Computed values

lithium aluminum telluride (P3m1) was studied in r2SCAN+D3, where its volume of the unit cell equals 116.0 Å³ and its number of atoms in the cell equals 4.
Cd3BeSe4 (R3m) was studied in HSE06 hybrid DFT, where its volume of the unit cell (hexagonal axes, Z = 3) equals 622.1 Å³ and its volume per atom equals 25.92 Å³.
InGaAlP3 (Cm) was studied in GGA-PBE, where its volume of the unit cell equals 542.6 Å³, its number of formula units Z equals 4 and its volume per atom equals 22.61 Å³.
Mo3Au2 (I4/mmm) was studied in r2SCAN+SOC, where its volume of the unit cell equals 163.4 Å³ and its number of formula units Z equals 2.
Within r2SCAN meta-GGA, Li5NbO5 (C2/m) is found to have a volume of the unit cell of 212.5 Å³ and a number of atoms in the cell of 22.
Within r2SCAN meta-GGA, CaSnHf2O6 (P4/mmm) is found to have a volume of the unit cell (10 atoms) of 136.3 Å³ and a volume per atom of 13.63 Å³.
Within r2SCAN meta-GGA, zirconium diselenide (Pca2_1) is found to have a volume of the unit cell (12 atoms) of 280.4 Å³ and a volume per atom of 23.37 Å³.
Ba3CaO4 (Cmmm) was studied in GGA-PBEsol, where its volume of the unit cell equals 302.9 Å³ and its number of atoms in the cell equals 16.
Within r2SCAN meta-GGA, Sc2V3Si4 (P21/c) is found to have a volume of the unit cell (18 atoms) of 266.9 Å³.
Within GGA-PBE, Pr2Cr12P7 (Pm) is found to have a volume of the unit cell of 292.3 Å³, a number of formula units Z of 1 and a volume per atom of 13.92 Å³.
Within r2SCAN meta-GGA, BaCu2SnSeS3 (Ama2) is found to have a volume of the unit cell (Z = 4) of 769.9 Å³.
Within r2SCAN+rVV10, AlBS3 (Cc) is found to have a volume of the unit cell (Z = 4) of 354.8 Å³.
Within MACE-MPA-0 (machine-learned potential), Ba2ZrNbO6 (P4/mmm) is found to have a volume of the unit cell of 148.7 Å³ and a number of formula units Z of 1.
BaLi2Si (P63/mmc) was studied in r2SCAN meta-GGA, where its volume of the unit cell equals 195.5 Å³ and its number of formula units Z equals 2.
Within LAK, half-Heusler MgPtSb (F-43m) is found to have a volume of the unit cell of 255.3 Å³ and a number of formula units Z of 4.
Within r2SCAN meta-GGA, YVH6 (C2/m) is found to have a volume of the unit cell of 129.3 Å³ and a number of atoms in the cell of 16.